First-principles data

formula & symmetry & method & volume of the unit cell [Å³] & number of formula units Z \\
\hline
tetragonal Ba$_{3}$Lu$_{2}$O$_{5}$F$_{2}$ & No. 139 & r2SCAN meta-GGA & 416.9 & 2 \\
trigonal CrTiNbN$_{3}$ & No. 156 & PET-OMat-S (machine-learned potential) & 58.70 & 1 \\